HSE06 gives Li-site Ce (Ce$_{Li}$) in triclinic Rb$_{2}$Li$_{2}$SiO$_{4}$ [P$\bar{1}$] a triple donor level (3+/2+) above E$_{v}$ of 0.16 eV, a triple donor level (3+/2+) below E$_{c}$ of 5.57 eV, a double donor level (2+/+) above E$_{v}$ of 4.15 eV, a double donor level (2+/+) below E$_{c}$ of 1.58 eV, a donor level (+/0) above E$_{v}$ of 5.09 eV and a donor ionization energy (+/0) of 0.64 eV.
HSE06 gives Hf-site Sr complexed with Hf-site Ta (Sr$_{Hf}$–Ta$_{Hf}$) in orthorhombic hafnium oxide [Pca2$_{1}$] (remark: some electrons of Sr_Hf–Ta_Hf(-4) may be the host's own; some electrons of Sr_Hf–Ta_Hf(-5) may be the host's own; Sr_Hf–Ta_Hf(-5) may not be converged) a transition level (4-/5-) above E$_{v}$ of 5.70 eV and a transition level (4-/5-) below E$_{c}$ of 0.38 eV.